Crystal & Symmetry & Case & Method & Wavenumber of the lowest-lying optical phonon at the Brillouin zone centre (negative if imaginary) [cm^-1] \\
\hline
Au2InSn & Pm & - & MACE-MPA-0 (machine-learned potential) & 30.22 \\
ZrS3 & P21/m & under uniaxial strain of +2% in the [100] direction, other dimensions fixed & rVV10 & 74.55 \\